Computed values

We ran PBEsol + SOC on HfTaN (space group P4/nmm) and found that its highest phonon energy is 74 meV.
When MnFe<sub>2</sub> (space group Cmcm, No. 63) (+2.4% isotropic strain within the (100) plane) is calculated with PET-OMat-S (machine-learned potential), the energy relative to the unstrained cell is 10.79 meV/atom and the mean in-plane stress, positive in tension is 5.224 GPa.
We ran r2SCAN with HSE06 band edges on P on C's site in rhombohedral B4C (space group R-3m) (site 3a at 0 0 0, in the growth that favours it most) and found that its formation energy with Fermi level at valence band top (charge +1) is 1.70 eV, its formation energy with Fermi level at valence band top (charge 0) is 3.24 eV and its formation energy with Fermi level at valence band top (charge -1) is 6.01 eV.
We ran r2SCAN+rVV10 on RbCuCl<sub>4</sub> (space group P2<sub>1</sub>/c, No. 14) and found that its electron mass (at 2° from the normal to the bc plane) is 3.2 m_e, its electron mass (along b) is 14 m_e and its electron mass (at 2° from c) is 17 m_e.
We ran r2SCAN meta-GGA on Ca2BN2F (space group Pnma) and found that its bulk modulus is 84 GPa.
When CaIn<sub>2</sub>Ga<sub>2</sub> (space group I4/mmm, No. 139) is calculated with r2SCAN meta-GGA, the interband ε2 (0.5 eV) is 45, the interband ε2 (0.75 eV) is 21, the interband ε2 (1 eV) is 20, the interband ε2 (1.25 eV) is 27, the interband ε2 (1.5 eV) is 35 and the interband ε2 (2 eV) is 35.
We ran DFT (PBEsol) on TiIrRhPt (space group Pmmm, No. 47) and found that its volume is 14.1 Å³ per atom.
We ran PBEsol+D3(BJ) on Mg<sub>6</sub>Cd<sub>9</sub>Bi<sub>2</sub>Se<sub>13</sub> (space group Cm, No. 8) (mid pair) (remark: doubtful: it includes the strain energy of another functional's geometry) and found that its interaction energy of the pair (negative for attraction) is -0.176 eV.
When Cu<sub>4</sub>SnGe (space group Cmcm, No. 63) is calculated with r2SCAN meta-GGA, the bulk modulus is 119 GPa.
When a promethium dopant on a tungsten site (Pm<sub>W</sub>) in WSeS (space group P-3m1, No. 164) is calculated with r2SCAN+rVV10 with HSE06 band edges (remark: further charges may be stable; 4f levels left out), the transition level above valence band (0/-1) is 0.32 eV and the transition level below conduction band (0/-1) is 1.07 eV.
When AgCrS<sub>2</sub> (space group R3m, No. 160) is calculated with r2SCAN meta-GGA (remark: without LO-TO splitting), the highest zone-center phonon is 385 cm⁻¹.
When a Zn<sub>3</sub>Te<sub>2</sub>Se(13-3) slab (space group Cc, No. 9) is calculated with r2SCAN meta-GGA, the surface energy is 0.34 J/m².
When a nitrogen-on-gallium antisite defect (N<sub>Ga</sub>) in InGaN<sub>2</sub> (space group I-42d, No. 122) is calculated with HSE06 hybrid DFT, the transition level above valence band (+2/+1) is 1.20 eV and the transition level below conduction band (+2/+1) is 0.30 eV.
When η-Ti<sub>3</sub>N<sub>2</sub> is calculated with MACE-MPA-0 (machine-learned potential), the volume is 11.2 Å³ per atom.
When the magnesium-strontium pair (Mg<sub>Hf</sub>–Sr<sub>Hf</sub>) in polar orthorhombic HfO<sub>2</sub> (space group Pca2<sub>1</sub>, No. 29) is calculated with HSE06 hybrid DFT, the metastable transition level above valence band (-3/-4) is 1.92 eV and the metastable transition level below conduction band (-3/-4) is 4.17 eV.
We ran r2SCAN+U on Bi<sub>3</sub>MnO<sub>6</sub> (space group Cmc2<sub>1</sub>, No. 36) and found that its effective density of valence states at 300 K is 5.8e+19 per cm³, its distance to the next valence band of its spin is 0.03 eV and its distance to the valence top of the other spin is 0.55 eV.